Computed values

- tetragonal Cs2AuMnBr6 [I4/mmm, tetragonal], neutral gold on the cesium site, calculated in a cell of 30 atoms: PBE0 (remark: doubtful) calculated largest energy gap near the Fermi level 1.309 eV
- monoclinic Lu2TiO5 [P2_1/m, monoclinic], neutral oxygen monovacancy (next to 2 Lu and 2 Ti), calculated in a cell of 32 atoms: DSH calculated largest energy gap near the Fermi level 3.704 eV, calculated HOMO-LUMO energy gap ΔE_HL 2.406 eV